First-principles data

SnAl₂In₂Te₄ [P-4, #81] by r²SCAN+rVV10 -> total spin moment per formula unit 0.00 μB
D022 vanadium trialuminide [I4/mmm, #139] by vdW-DF-cx -> net magnetic moment 0.00 μB per formula unit